Within HSE06 hybrid DFT, the V<sub>O</sub>–Ba<sub>Hf</sub> pair in monoclinic hafnia (P2<sub>1</sub>/c, #14) (remark: the host may rearrange around Ba_Hf–v_O(+2); a lower state of Ba_Hf–v_O(+2) may be missing; the host may rearrange around Ba_Hf(+1); a lower state of Ba_Hf(+1) may be missing) is found to have a binding energy (positive if they attract) (Fermi level at the host's own trapped hole's level) of 1.07 eV.